DFT results

crystal	space group	system	method	result
LaMnZn11	C2/m	-	DFT (r2SCAN)	La-5d N(E$_F$) per eV per La atom 0.55; La-4f N(E$_F$) per eV per La atom 0.075; Mn-3d N(E$_F$) per eV per Mn atom 0.52; Zn-3d N(E$_F$) per eV per Zn atom 0.006
β-Ga2O3	C2/m	Mg on Ga's site next to Mg on Ga's site	hybrid DFT (HSE06)	binding energy of the complex (($\mathrm{Mg_{Ga}}$-$\mathrm{Mg_{Ga}}$)$^{+}$ formed from $\mathrm{Mg_{Ga}}^{0}$ + $\mathrm{Mg_{Ga}}^{+}$, positive if bound) 0.07 eV; binding energy of the complex (($\mathrm{Mg_{Ga}}$-$\mathrm{Mg_{Ga}}$)$^{0}$ formed from $\mathrm{Mg_{Ga}}^{0}$ + $\mathrm{Mg_{Ga}}^{0}$, positive if bound) -0.02 eV; binding energy of the complex (($\mathrm{Mg_{Ga}}$-$\mathrm{Mg_{Ga}}$)$^{-}$ formed from $\mathrm{Mg_{Ga}}^{-}$ + $\mathrm{Mg_{Ga}}^{0}$, positive if bound) -0.11 eV; binding energy of the complex (($\mathrm{Mg_{Ga}}$-$\mathrm{Mg_{Ga}}$)$^{2-}$ formed from $\mathrm{Mg_{Ga}}^{-}$ + $\mathrm{Mg_{Ga}}^{-}$, positive if bound) -0.46 eV
CuTa2O6	P-1	-	DFT (r2SCAN)	energy above hull (E$_{hull}$) 62 meV per atom; cohesive energy E$_c$ 6.61 eV per atom; calculated density 7.75 g/cm^3; spin-orbit-corrected formation energy per atom -2.510 eV per atom
intermetallic MoCrRuPt	No. 47	-	DFT (r2SCAN)	ω$_p$ 5.86 eV; √⟨v_F²⟩ 5.11 ×10⁵ m/s; interconnect figure of merit ρλ 8.17 ×10⁻¹⁶ Ω m²; lowest plasma frequency ω$_p$ 5.49 eV; max. plasma freq. 6.27 eV; figure of merit ρλ along the optimal transport axis 7.60 ×10⁻¹⁶ Ω m²